First-principles data

- SrLa2S2F4 (I4/mmm), point defect Y_Sr, in the growth that favours it most: r2SCAN with HSE06 band edges (remark: further charges may be stable) formation energy (charge +1, Fermi level at VBM) -2.39 eV, formation energy (charge 0, Fermi level at VBM) 0.31 eV
- cuprite (cuprous oxide), point defect Mn_Cu, in the growth that favours it most: r2SCAN with HSE06 band edges (remark: further charges may be stable) formation energy (charge 0, Fermi level at VBM) 2.55 eV
- BaZn2O3 (Immm), point defect H_i, in the growth that favours it most: r2SCAN with HSE06 band edges formation energy (charge +1, Fermi level at VBM) -0.87 eV, formation energy (charge -1, Fermi level at VBM) 4.82 eV
- Sr2DyNbO6 (P21/c), Zr on Dy's site, in the growth that favours it most: r2SCAN with HSE06 band edges (remark: further charges may be stable) formation energy (charge +1, Fermi level at VBM) -4.15 eV, formation energy (charge 0, Fermi level at VBM) 0.19 eV
- Ru2Si3 (Pbcn), P on Si's site, site 8d at 0.07 0.21 0.94, in the growth that favours it most: r2SCAN with HSE06 band edges (remark: further charges may be stable) formation energy (charge +1, Fermi level at VBM) -0.14 eV, formation energy (charge 0, Fermi level at VBM) 0.94 eV
- geikielite (magnesium titanate), point defect H_i, in the growth that favours it most: r2SCAN with HSE06 band edges formation energy (charge +1, Fermi level at VBM) -2.20 eV, formation energy (charge 0, Fermi level at VBM) 1.94 eV, formation energy (charge -1, Fermi level at VBM) 6.31 eV
- K4Er3ScO8 (R-3m), point defect Er_Sc, in the growth that favours it most: r2SCAN with HSE06 band edges (remark: Its formation energy is below zero at every Fermi level, so either the crystal takes up this defect in bulk, or a competing phase that would limit it isn't listed) formation energy (charge 0, Fermi level at VBM) -0.12 eV
- aluminum nitride, point defect Ru_i, in the growth that favours it most: r2SCAN with HSE06 band edges formation energy (charge -3, Fermi level at VBM) 25.32 eV, formation energy (charge -4, Fermi level at VBM) 30.85 eV
- Zn2SnSiAs4 (I-4), Si on Sn's site, in the growth that favours it most: r2SCAN with HSE06 band edges formation energy (charge 0, Fermi level at VBM) 0.11 eV
- Hg2P2O7·2H2O (P-1), point defect In_Hg, site 2i at 0.26 0.64 0.26, in equilibrium with the phases into which the crystal would decompose: r2SCAN with HSE06 band edges (remark: further charges may be stable) formation energy (charge +1, Fermi level at VBM) -1.75 eV, formation energy (charge 0, Fermi level at VBM) 1.31 eV
- CuGa3As2Se2 (P-4m2), point defect O_As, in the growth that favours it most: r2SCAN with HSE06 band edges (remark: further charges may be stable) formation energy (charge -1, Fermi level at VBM) 2.99 eV
- La3Au3Bi4 (I-43d), O on Bi's site, in the growth that favours it most: r2SCAN+rVV10 with HSE06 band edges formation energy (charge +1, Fermi level at VBM) 3.15 eV, formation energy (charge 0, Fermi level at VBM) 3.67 eV, formation energy (charge -1, Fermi level at VBM) 3.94 eV, formation energy (charge -2, Fermi level at VBM) 4.53 eV, formation energy (charge -3, Fermi level at VBM) 5.24 eV
- MgSnP2 (I-42d), O on P's site, in the growth that favours it most: r2SCAN with HSE06 band edges formation energy (charge +1, Fermi level at VBM) 2.00 eV, formation energy (charge 0, Fermi level at VBM) 2.70 eV, formation energy (charge -1, Fermi level at VBM) 3.92 eV
- TbErAg2Se4 (Cmm2), point defect Mg_Tb, in the growth that favours it most: r2SCAN with HSE06 band edges formation energy (charge 0, Fermi level at VBM) 0.77 eV, formation energy (charge -1, Fermi level at VBM) 0.80 eV
- calcium diselenite (Pbca), point defect C_O, site 8c at 0.21 0.21 0.01, in the growth that favours it most: r2SCAN with HSE06 band edges (remark: further charges may be stable) formation energy (charge +2, Fermi level at VBM) 2.52 eV, formation energy (charge +1, Fermi level at VBM) 4.03 eV, formation energy (charge 0, Fermi level at VBM) 5.91 eV, formation energy (charge -1, Fermi level at VBM) 8.47 eV
- Ag3NSeO3 (R3c), point defect V_Ag, in equilibrium with the phases into which the crystal would decompose: r2SCAN with HSE06 band edges formation energy (charge +1, Fermi level at VBM) -0.54 eV, formation energy (charge 0, Fermi level at VBM) -0.07 eV
- Cu2ZnSiTe3S (Cm), point defect V_Cu, in the growth that favours it most: r2SCAN with HSE06 band edges formation energy (charge 0, Fermi level at VBM) 0.53 eV, formation energy (charge -1, Fermi level at VBM) 0.56 eV
- GaAlN2 (P3m1), point defect V_N, site 1b at 1/3 2/3 0.87, in the growth that favours it most: r2SCAN with HSE06 band edges formation energy (charge +3, Fermi level at VBM) -1.21 eV, formation energy (charge +2, Fermi level at VBM) -0.77 eV, formation energy (charge +1, Fermi level at VBM) -0.31 eV, formation energy (charge 0, Fermi level at VBM) 3.23 eV, formation energy (charge -1, Fermi level at VBM) 7.07 eV, formation energy (charge -2, Fermi level at VBM) 11.82 eV
- Cu2ZnSnSe4 (I-42m), Mg on Cu's site, in the growth that favours it most: r2SCAN with HSE06 band edges formation energy (charge +1, Fermi level at VBM) 0.04 eV, formation energy (charge 0, Fermi level at VBM) 0.64 eV
- BaSr2GaO4F (I4/mcm), point defect V_F, in the growth that favours it most: r2SCAN with HSE06 band edges formation energy (charge +1, Fermi level at VBM) -2.61 eV, formation energy (charge 0, Fermi level at VBM) 1.03 eV, formation energy (charge -1, Fermi level at VBM) 6.09 eV
- Sr2O(CN2) (R-3m), point defect Ho_Sr, in the growth that favours it most: r2SCAN with HSE06 band edges (remark: further charges may be stable) formation energy (charge +1, Fermi level at VBM) -2.38 eV, formation energy (charge -1, Fermi level at VBM) 6.89 eV
- C10H10Na2O8S2 (P21/c), point defect V_H, site 4e at 0.32 0.24 0.87, in equilibrium with the phases into which the crystal would decompose: r2SCAN+rVV10 with HSE06 band edges formation energy (charge +1, Fermi level at VBM) 2.42 eV, formation energy (charge 0, Fermi level at VBM) 2.19 eV, formation energy (charge -1, Fermi level at VBM) 5.53 eV
- 27R-silicon carbide (R3m), point defect B_C, site 3a at 0 0 0.03, in the growth that favours it most: r2SCAN with HSE06 band edges formation energy (charge +1, Fermi level at VBM) 1.55 eV, formation energy (charge 0, Fermi level at VBM) 1.93 eV, formation energy (charge -1, Fermi level at VBM) 2.97 eV
- Zn2Ti3O8 (P4332), O vacancy, site 24e at 0.11 0.14 0.39, in the growth that favours it most: r2SCAN with HSE06 band edges (remark: further charges may be stable) formation energy (charge +2, Fermi level at VBM) -4.83 eV, formation energy (charge +1, Fermi level at VBM) -1.20 eV, formation energy (charge 0, Fermi level at VBM) 2.09 eV
- Sr2Bi2O7 (Imma), point defect Cr_Bi, site 4b at 0 0 0.5, in equilibrium with the phases into which the crystal would decompose: r2SCAN with HSE06 band edges (remark: further charges may be stable) formation energy (charge +1, Fermi level at VBM) 0.91 eV, formation energy (charge 0, Fermi level at VBM) 2.23 eV
- MgSO4·H2O (C2/c), point defect Li_Mg, in the growth that favours it most: r2SCAN with HSE06 band edges (remark: further charges may be stable) formation energy (charge 0, Fermi level at VBM) 1.02 eV, formation energy (charge -1, Fermi level at VBM) 3.04 eV
- Hf2N2S (Immm), point defect V_N, in the growth that favours it most: r2SCAN with HSE06 band edges formation energy (charge +3, Fermi level at VBM) -2.88 eV, formation energy (charge +2, Fermi level at VBM) -1.98 eV, formation energy (charge +1, Fermi level at VBM) -0.74 eV, formation energy (charge 0, Fermi level at VBM) 2.00 eV, formation energy (charge -1, Fermi level at VBM) 4.91 eV, formation energy (charge -2, Fermi level at VBM) 7.97 eV
- PbTi2O6 (C2/m), point defect V_Pb, in equilibrium with the phases into which the crystal would decompose: r2SCAN with HSE06 band edges (remark: further charges may be stable) formation energy (charge -2, Fermi level at VBM) 7.48 eV, formation energy (charge -4, Fermi level at VBM) 10.63 eV
- HZO (P21), point defect S_O, site 2a at 0.43 0.14 0.37, in the growth that favours it most: r2SCAN with HSE06 band edges (remark: further charges may be stable) formation energy (charge +4, Fermi level at VBM) -4.07 eV, formation energy (charge +3, Fermi level at VBM) -2.10 eV, formation energy (charge +2, Fermi level at VBM) -1.42 eV, formation energy (charge +1, Fermi level at VBM) 0.73 eV, formation energy (charge 0, Fermi level at VBM) 2.25 eV
- Ba5V3O12F (P63/m), point defect Cl_O, site 12i at 0.09 0.35 0.58, in the growth that favours it most: r2SCAN with HSE06 band edges (remark: further charges may be stable) formation energy (charge 0, Fermi level at VBM) 2.17 eV
- triclinic tungsten trioxide, point defect S_O, site 2i at 0.22 0.03 1.01, in the growth that favours it most: r2SCAN with HSE06 band edges (remark: further charges may be stable) formation energy (charge +4, Fermi level at VBM) -7.38 eV, formation energy (charge +3, Fermi level at VBM) -4.98 eV, formation energy (charge +2, Fermi level at VBM) -2.99 eV, formation energy (charge 0, Fermi level at VBM) 1.67 eV
- brannerite-type zinc metavanadate, point defect Zn_V, in the growth that favours it most: r2SCAN with HSE06 band edges (remark: further charges may be stable) formation energy (charge +1, Fermi level at VBM) 3.78 eV, formation energy (charge 0, Fermi level at VBM) 4.26 eV, formation energy (charge -1, Fermi level at VBM) 6.42 eV, formation energy (charge -2, Fermi level at VBM) 8.46 eV, formation energy (charge -3, Fermi level at VBM) 10.53 eV